Computed values

formula & symmetry & method & calculated absorption onset relative to the band gap [eV] & direct absorption onset at α = 10 μm⁻¹ [eV] & coefficient of direct absorption for 589 nm light [per μm] & ideal PCE at 0.5 μm absorber thickness (direct transitions only) [%] \\
\hline
V2CaO4 & #11 & r2SCAN+U shifted to the HSE06 gap & 0.15 & 2.90 & 0.00 & 6.2 \\
RuHg3O2F6 & #164 & r2SCAN+rVV10 shifted to the HSE06 gap & 0.00 & 3.98 & 0.00 & 2.6 \\